Simulation summary

ZrOs (Pm$\bar{3}$m, no. 221) by derived from r²SCAN and from the RPA on formation and cohesion (on PBE's orbitals) → shift in formation energy E$_{f}$ due to the RPA correction 0.05 eV per atom